First-principles data

chalcopyrite BeSiN2 was studied in DFT-r2SCAN, where its average longitudinal optical (LO) phonon energy equals 128 meV.